Simulation summary

[PBEsol] LaRhAgGa2 (P4/nmm): unit cell volume = 195.0 Å³, number of atoms in the cell = 10
[vdW-DF] NaLi2Ag2F5 (Imm2): cell volume V = 271.2 Å³, number of formula units Z = 2
[r²SCAN] wurtzite CdS: volume of the unit cell (4 atoms) = 101.9 Å³
[vdW-DF-cx] SrSnO3 (P4/mbm): cell volume (10 atoms) = 136.3 Å³
[PBEsol] La3Hg (P63/mmc): cell volume V (Z = 2) = 238.0 Å³
[PBEsol] MgAg2Au (Fm-3m): cell volume (Z = 4) = 272.2 Å³, volume per atom = 17.01 Å³
[r²SCAN+rVV10] Sr2AgCd (Amm2): cell volume V = 263.7 Å³, number of atoms in the cell = 8
[r²SCAN] HgNiF6 (R-3): unit cell volume (hexagonal axes) = 272.6 Å³, number of atoms in the cell = 24, volume per atom = 11.36 Å³
[r²SCAN+U] Y2MnCrO6 (P21/c): unit-cell volume (20 atoms) = 222.0 Å³, volume per atom = 11.10 Å³
[AM05] YAl4N5 (I4/mmm): cell volume (20 atoms) = 198.5 Å³
[r²SCAN+D4] BiCl3 (Pnma): unit cell volume (Z = 4) = 425.9 Å³, volume per atom = 26.62 Å³
[r²SCAN] TiBe2 (P6/mmm): conventional cell volume (Z = 1) = 34.08 Å³